{"compound": "AgAuMg2Sb2", "space_group": "P-4m2", "method": "WC", "remark": "doubtful: it includes the strain energy of another functional's geometry", "alloy formation enthalpy from the F-43m parent compounds MgAgSb and MgAuSb [meV atom⁻¹]": 1.486}